{"compound": "Hf2PbC MAX phase", "method": "DFT-r2SCAN", "mean Bader basin volume (Hf) [Å³]": 14.1, "mean Bader basin volume (Pb) [Å³]": 29.0, "mean Bader basin volume (C) [Å³]": 14.6}
{"compound": "monoclinic Rb2Hg3I8", "space_group": "Cm", "method": "r2SCAN+rVV10", "mean Bader basin volume (Rb) [Å³]": 30.3, "mean Bader basin volume (Hg) [Å³]": 27.7, "mean Bader basin volume (I) [Å³]": 49.9}
{"compound": "orthorhombic Zr3Ni", "space_group": "Pnma", "method": "DFT-r2SCAN", "mean Bader basin volume (Zr) [Å³]": 19.8, "mean Bader basin volume (Ni) [Å³]": 21.3}
{"compound": "hexagonal Mg6In2Ga", "space_group": "P-62m", "method": "DFT-r2SCAN", "mean Bader basin volume (Mg) [Å³]": 8.3, "mean Bader basin volume (In) [Å³]": 49.9, "mean Bader basin volume (Ga) [Å³]": 45.9}
{"compound": "tetragonal La5BiTe4", "space_group": "I4/mmm", "method": "r2SCAN+rVV10", "mean Bader basin volume (La) [Å³]": 24.9, "mean Bader basin volume (Bi) [Å³]": 45.4, "mean Bader basin volume (Te) [Å³]": 43.1}
{"compound": "rhombohedral TaSe2", "space_group": "R-3m", "method": "r2SCAN+rVV10", "mean Bader basin volume (Ta) [Å³]": 13.4, "mean Bader basin volume (Se) [Å³]": 27.1}
{"compound": "trigonal ordered Ba0.25Sr0.75Mg2", "space_group": "P3m1", "method": "DFT-r2SCAN", "mean Bader basin volume (Ba) [Å³]": 33.8, "mean Bader basin volume (Sr) [Å³]": 25.0, "mean Bader basin volume (Mg) [Å³]": 34.5}
{"compound": "monoclinic ordered K1.5Na0.5InBr3", "space_group": "C2/m", "method": "r2SCAN+rVV10", "mean Bader basin volume (K) [Å³]": 21.8, "mean Bader basin volume (Na) [Å³]": 10.5, "mean Bader basin volume (In) [Å³]": 31.6, "mean Bader basin volume (Br) [Å³]": 44.2}